DFT results

gadolinium copper oxide (GdCuO₃) (space group R3̄c) was studied in PBEsol+U, where its volume equals 10.7 Å³/atom.

Within r2SCAN, strontium tin germanide (SrSnGe) (space group P6₃/mmc) is found to have an electrons per atom (filled shells, Sn 5s) of 1.5, a band centre from the Fermi level (filled shells, Sn 5s) of -8.01 eV, an electrons per atom (filled shells, Sn 5p) of 3.0, a band centre from the Fermi level (filled shells, Sn 5p) of -3.33 eV, an electrons per atom (filled shells, Ge 4s) of 1.5 and a band centre from the Fermi level (filled shells, Ge 4s) of -9.06 eV.

A F self-interstitial in orthorhombic perovskite KCaF₃ (under the most favorable growth conditions for the defect) was studied in r2SCAN with HSE06 band edges, where its formation energy with Fermi level at valence band top (charge +1) equals 0.45 eV, its formation energy with Fermi level at valence band top (charge 0) equals 1.30 eV and its formation energy with Fermi level at valence band top (charge -1) equals 3.85 eV.

hafnium nitride (Hf₄N) (space group Pm3̄m) (uniaxial strain ∥ [001]: -0.75%) was studied in PET-OMat-S (machine-learned potential) (remark: without LO-TO splitting), where its top optical phonon equals 495 cm-1.

Within r2SCAN+rVV10 with HSE06 band edges, the BaZrO₃ (110) (Pm3̄m)/Sc₄C₃ (110) (I4̄3d) interface is found to have a valence offset (film less substrate) of -4.31 eV and a conduction offset (film less substrate) of -0.598 eV.

Within r2SCAN + SOC, electron transport in zinc-blende HgSe (remark: The undoped crystal's own electrons and holes change the coefficient by 10 μV/K or more up to 10¹⁸ per cm³ at 300 K, up to 10¹⁹ at 600 K and up to 10¹⁹ at 900 K, and the second set's often at heavier doping and lower temperature too. Those values hang on the overlap, and on giving electrons and holes the same relaxation time. r2SCAN can close a real gap. HSE06 gives these bands no gap) is found to have a Seebeck coefficient at 600 K (doping 1e+18 per cm³) of -49 μV/K, a Seebeck coefficient at 600 K (doping 1e+19 per cm³) of -77 μV/K and a Seebeck coefficient at 600 K (doping 1e+20 per cm³) of -48 μV/K.

A sheet of Ni5GaSe2 (space group I4/mmm) (1 layer) was studied in r2SCAN+rVV10, where its cleavage energy equals 0.45 J/m2.

Within r2SCAN, Au4GaSnSb2 (space group I4/mmm) is found to have a nearest neighbours (Au–Ga) of 2.68 Å, a nearest neighbours (Au–Sb) of 2.81 Å and a nearest neighbours (Au–Sn) of 2.81 Å.